{"formula": "BeGeAsP", "sg": "Cc", "xc": "Boltzmann equation in r²SCAN", "fraction of the phonon thermal conductivity carried by interband tunneling at 300 K (r2SCAN BTE) [%]": 0.00, "ratio of the largest to the smallest principal lattice thermal conductivity at 300 K calculated with r2SCAN": 1.09, "lowest directional κ_L at 300 K (r2SCAN) [W/mK]": 46.02, "mean phonon Γ/ω (r2SCAN, 300 K) [%]": 0.3, "κ_l,avg (300 K, phonon BTE, r2SCAN) [W/mK]": 47.64}
{"formula": "Cu2CdGeSe3S", "sg": "Cm", "xc": "Boltzmann equation in r²SCAN", "fraction of the phonon thermal conductivity carried by interband tunneling at 300 K (r2SCAN BTE) [%]": 2.61, "ratio of the largest to the smallest principal lattice thermal conductivity at 300 K calculated with r2SCAN": 1.23, "lowest directional κ_L at 300 K (r2SCAN) [W/mK]": 3.60, "mean phonon Γ/ω (r2SCAN, 300 K) [%]": 3.6, "κ_l,avg (300 K, phonon BTE, r2SCAN) [W/mK]": 3.98}
{"formula": "CuInCr4Te8", "sg": "F-43m", "xc": "Boltzmann equation in r²SCAN", "fraction of the phonon thermal conductivity carried by interband tunneling at 300 K (r2SCAN BTE) [%]": 3.00, "average phonon linewidth-to-frequency ratio at 300 K from the Boltzmann transport equation with r2SCAN [%]": 1.00}
{"formula": "ordered ZnSe0.25S0.75", "sg": "R3m", "xc": "Boltzmann equation in r²SCAN", "fraction of the phonon thermal conductivity carried by interband tunneling at 300 K (r2SCAN BTE) [%]": 1.54, "ratio of largest to smallest principal lattice thermal conductivity at 300 K from the phonon Boltzmann equation at the r²SCAN level": 1.13, "lattice thermal conductivity along the least conductive direction at 300 K (BTE, r2SCAN) [W/mK]": 17.17, "average phonon linewidth-to-frequency ratio at 300 K from the Boltzmann transport equation with r2SCAN [%]": 1.69, "κ_l,avg (300 K, phonon BTE, r2SCAN) [W/mK]": 18.66}
{"formula": "PbSn3Se4", "sg": "P21/m", "xc": "Boltzmann equation in r²SCAN+rVV10", "fraction of the phonon thermal conductivity carried by interband tunneling at 300 K (r2SCAN BTE) [%]": 9.21, "average phonon linewidth-to-frequency ratio at 300 K from the Boltzmann transport equation with r2SCAN [%]": 2.16, "κ_l,avg (300 K, phonon BTE, r2SCAN) [W/mK]": 1.26}
{"formula": "LiBa2AlGe2", "sg": "Ibam", "xc": "Boltzmann equation in r²SCAN+rVV10", "fraction of the phonon thermal conductivity carried by interband tunneling at 300 K (r2SCAN BTE) [%]": 3.00, "average phonon linewidth-to-frequency ratio at 300 K from the Boltzmann transport equation with r2SCAN [%]": 2.10}
{"formula": "RuSi2", "sg": "Cmce", "xc": "Boltzmann equation in r²SCAN", "fraction of the phonon thermal conductivity carried by interband tunneling at 300 K (r2SCAN BTE) [%]": 2.00, "ratio of largest to smallest principal lattice thermal conductivity at 300 K from the phonon Boltzmann equation at the r²SCAN level": 1.14, "lattice thermal conductivity along the least conductive direction at 300 K (BTE, r2SCAN) [W/mK]": 18.79, "average phonon linewidth-to-frequency ratio at 300 K from the Boltzmann transport equation with r2SCAN [%]": 0.40, "directionally averaged lattice contribution to the thermal conductivity at 300 K (DFT, r2SCAN) [W/mK]": 19.9}